{"formula": "CoAuO₂", "sg": "P6₃/mmc", "xc": "r2SCAN+U", "formation energy per atom [eV/atom]": -0.86}
{"formula": "Mg2Ge3", "sg": "C2/m", "xc": "PBEsol", "formation energy per atom [eV/atom]": -0.03}
{"formula": "NaVBr₆", "sg": "F4̄3m", "xc": "rSCAN", "formation energy per atom [eV/atom]": -1.06}
{"formula": "chlorine azide (N₃Cl)", "sg": "Cmc2₁", "xc": "HSE06+D3", "formation energy per atom [eV/atom]": 0.75}
{"formula": "Ir₂SiO₇", "sg": "C2/c", "xc": "r2SCAN", "formation energy per atom [eV/atom]": -1.34}
{"formula": "LaCuSb", "sg": "P6₃/mmc", "xc": "rSCAN", "formation energy per atom [eV/atom]": -0.90}
{"formula": "Mg2Ta2O5", "sg": "P-3m1", "xc": "r2SCAN", "formation energy per atom [eV/atom]": -2.59}
{"formula": "Sc3Co2Si2", "sg": "Pbcm", "xc": "r2SCAN", "formation energy per atom [eV/atom]": -0.66}
{"formula": "Sr₂PtCu₃", "sg": "R3̄m", "xc": "WC", "remark": "doubtful: it includes the strain energy of another functional's geometry", "formation energy per atom [eV/atom]": -0.23}
{"formula": "Li₅Ni₃N₃", "sg": "P6̄2m", "xc": "r2SCAN", "formation energy per atom [eV/atom]": -0.41}
{"formula": "Ag₂Al₁₃", "sg": "P1̄", "xc": "r2SCAN", "formation energy per atom [eV/atom]": 0.03}
{"formula": "VPd₆Cd", "sg": "P4/mmm", "xc": "r2SCAN", "formation energy per atom [eV/atom]": -0.31}